According to r²SCAN, CaMgCo3O8 (space group Cm) has a unit cell volume (26 atoms) of 269.7 Å³ and a volume per atom of 10.37 Å³.
At the r2SCAN+rVV10 level, Sr20Ag33 (space group Immm) shows a cell volume V of 2907 Å³, a number of atoms in the cell of 106 and a volume per atom of 27.42 Å³.
According to PBEsol, MgZrO3 (space group Cmcm) has a volume of the unit cell (40 atoms) of 474.3 Å³.
At the MACE-MPA-0 (machine-learned potential) level, ε-Ti2N shows a conventional cell volume (Z = 2) of 73.85 Å³.